Computed values

When Ge replacing Y neighboring Al replacing Y in bixbyite yttrium sesquioxide is calculated with DFT-HSE06 (remark: some electrons of Al_Y–Ge_Y(-3) may be the host's own), the transition level above valence band (-1/-3) is 5.28 eV and the transition level below conduction band (-1/-3) is 0.37 eV.
We ran PBE0 on Si replacing Zr neighboring N replacing O in monoclinic zirconium(IV) oxide and found that its transition level above valence band (+3/+2) is 2.52 eV and its transition level above valence band (+2/-1) is 2.64 eV.
We ran DFT-r2SCAN on Sc replacing Mg neighboring N replacing O in magnesium monoxide (Fm-3m) and found that its transition level above valence band (+2/+1) is -0.21 eV and its transition level above valence band (+1/0) is 0.81 eV.
When Mo replacing Nb in Au3NbTe4 (P-43m) is calculated with DFT-HSE06, the transition level above valence band (+1/0) is 0.62 eV, the transition level below conduction band (+1/0) is 0.96 eV, the transition level above valence band (0/-1) is 1.06 eV and the transition level below conduction band (0/-1) is 0.51 eV.
When N replacing Te in Cu2HgSnTe4 (I-42m) is calculated with DFT-HSE06, the transition level above valence band (0/-1) is 0.02 eV and the transition level below conduction band (0/-1) is 0.36 eV.
We ran r²SCAN with HSE06 band edges on an O self-interstitial in Li4SeO5 (C2/c) and found that its transition level above valence band (+2/+1) is 0.34 eV, its transition level below conduction band (+2/+1) is 4.47 eV, its transition level above valence band (+1/0) is 1.50 eV, its transition level below conduction band (+1/0) is 3.31 eV, its transition level above valence band (0/-1) is 2.92 eV and its transition level below conduction band (0/-1) is 1.88 eV.
We ran DFT-HSE06 on Si replacing vanadium in ScVO2(SeO3)2 (P21/c) and found that its transition level above valence band (0/-1) is 2.09 eV and its transition level below conduction band (0/-1) is 1.87 eV.
When As on the Zn site in chalcopyrite zinc silicon diarsenide is calculated with r²SCAN with HSE06 band edges, the transition level above valence band (+2/+1) is 0.18 eV, the transition level below conduction band (+2/+1) is 1.58 eV, the transition level above valence band (+1/0) is 1.12 eV, the transition level below conduction band (+1/0) is 0.65 eV, the transition level above valence band (0/-1) is 1.29 eV and the transition level below conduction band (0/-1) is 0.48 eV.
When interstitial Na in glassy Zr2Al2O7 (⟨…⟩ over sites) is calculated with DFT-r2SCAN (remark: the same calculation in HSE06 failed its lab check; a learned potential made the glass), the transition level above valence band (+1/0) is 3.63 eV.
When F replacing S in ZnP2S6 (C2/c) (Wyckoff site 8f, x = 0.11, y = 0.09, z = 0.59) is calculated with DD-RSH-CAM, the transition level above valence band (+1/-1) is 2.25 eV and the transition level below conduction band (+1/-1) is 1.35 eV.
When As on C's site next to Be on C's site in C (Fd-3m) is calculated with DFT-HSE06, the transition level above valence band (+1/0) is 1.62 eV, the transition level below conduction band (+1/0) is 3.69 eV, the transition level above valence band (0/-1) is 2.10 eV and the transition level below conduction band (0/-1) is 3.21 eV.
We ran DFT-HSE06 on Mg on Ga's site in Na8Ga2O7 (P21/c) (site 4e at 0.19 0.72 0.15) (remark: further charges may be stable) and found that its transition level above valence band (+1/0) is 0.92 eV, its transition level below conduction band (+1/0) is 3.06 eV, its transition level above valence band (0/-1) is 1.20 eV and its transition level below conduction band (0/-1) is 2.77 eV.
We ran r²SCAN with HSE06 band edges on a vacancy on the O sublattice in Bi7Ta3O18 (P1) (position 1a, x/a = 0.32, y/b = 0.47, z/c = 0.93) (remark: further charges may be stable) and found that its transition level above valence band (+2/0) is 2.47 eV and its transition level below conduction band (+2/0) is 1.19 eV.
When Ti replacing Nb in Li8TaNb7O24 (R3) (crystallographic site 9b, atomic coordinates (0.17, 0.83, 0.11)) is calculated with r²SCAN with HSE06 band edges (remark: further charges may be stable), the transition level above valence band (+3/+2) is 1.05 eV and the transition level below conduction band (+3/+2) is 3.99 eV.
When Cd on the S site in Cd3O2S (Cc) is calculated with r²SCAN with HSE06 band edges, the transition level above valence band (+2/+1) is 1.09 eV, the transition level below conduction band (+2/+1) is 0.05 eV, the transition level above valence band (+1/0) is 1.13 eV and the transition level below conduction band (+1/0) is 0.01 eV.
When Si on S's site in olivine-type Mg2SiS4 (Pnma) (site 8d at 0.17 0.52 0.25) is calculated with DD-RSH-CAM (remark: further charges may be stable), the transition level above valence band (0/-1) is 3.06 eV, the transition level below conduction band (0/-1) is 1.73 eV, the transition level above valence band (-1/-2) is 3.87 eV and the transition level below conduction band (-1/-2) is 0.92 eV.